[DFT (PBEsol)] In3Ga4AlSb8 [No. 6], Sn atom occupying an In lattice site (site 1 of 3), substitution level 1/6: calculated electronic gap between occupied and empty levels = 0.000 eV
[r2SCAN+rVV10] In3Ga4AlN8 [No. 160], Ge atom occupying an In lattice site (site 2 of 3), substitution level 1/9: calculated electronic gap between occupied and empty levels = 0.000 eV